Calculated properties

| formula | space group | functional | remark | result |
|---|---|---|---|---|
| SnGeSi4 | P3m1 | DFT-PBEsol | - | cell volume (12 atoms) 271.1 Å³; volume per atom 22.59 Å³ |
| Nb4V2C3N3 | C2/m | DFT-PBEsol | - | cell volume 243.0 Å³; number of atoms in the cell 24; volume per atom 10.13 Å³ |
| Rb2MgHg3F12 | R-3m | DFT-r2SCAN | - | cell volume (hexagonal axes) 1018 Å³; number of formula units Z 3 |
| Mg4ZrN4 | P-43m | PET-MAD-S 1.6 (machine-learned potential) | - | cell volume 118.2 Å³; number of atoms in the cell 9 |
| NiCo2Al3 | P4/mmm | DFT-HSE06 | - | cell volume (Z = 1) 68.08 Å³ |
| MnTi2O6 | Pbcn | DFT-HSE06 | - | cell volume 350.3 Å³; number of formula units Z 4 |
| BaSrTi2O6 | Fm-3m | DFT-PBE | - | cell volume (40 atoms) 506.1 Å³ |
| PbLaZnNbO6 | R3 | DFT-HSE06 | - | cell volume (hexagonal axes, 30 atoms) 394.4 Å³ |
| RhAsS | P2_13 | DFT-PBEsol | - | cell volume (12 atoms) 191.0 Å³ |
| Nb2TiO6 | C2/c | DFT-r2SCAN | - | cell volume 395.5 Å³; number of atoms in the cell 36; volume per atom 10.99 Å³ |
| SrCaAu2Sb2 | Cm | r2SCAN+SOC | - | cell volume (12 atoms) 328.2 Å³ |
| L21 Ni2VGa | - | revTPSS | - | cell volume 187.4 Å³; number of formula units Z 4 |
| Li3Cr2O5 | C2 | r2SCAN+U | - | cell volume 338.8 Å³; number of atoms in the cell 40 |
| NbMoRuC | P-6m2 | DFT-PBEsol | - | cell volume 104.5 Å³; number of atoms in the cell 8; volume per atom 13.06 Å³ |
| SnSiC2 | P3m1 | DFT-r2SCAN | - | cell volume 52.43 Å³; number of formula units Z 1 |
| YV4Fe8 | I4/mmm | DFT-PBE | - | cell volume (Z = 2) 337.7 Å³ |
| Sc2TaRu5Si2 | P4/mbm | r2SCAN+rVV10 | - | cell volume (Z = 2) 302.8 Å³; volume per atom 15.14 Å³ |
| CoPtCu3 | Cm | PET-OMat-S (machine-learned potential) | - | cell volume (10 atoms) 126.6 Å³ |
| GeSbF5 | P1 | r2SCAN+rVV10 | - | cell volume (14 atoms) 221.8 Å³ |
| MnSeO3 | P-31m | r2SCAN+U | - | cell volume 192.9 Å³; number of formula units Z 2 |
| WNi2 | Immm | r2SCAN+rVV10 | - | cell volume (Z = 2) 72.02 Å³ |
| AcLuO3 | Cm | DFT-HSE06 | doubtful: the cell's symmetry or starting geometry may have kept it from a lower structure | cell volume 155.9 Å³; number of formula units Z 2 |
| ScIn3 | I4/mmm | mBEEF | - | cell volume 182.7 Å³; number of formula units Z 2 |
| RbVCl3 | P6_3/mmc | DFT-PBE | - | cell volume 267.4 Å³; number of atoms in the cell 10 |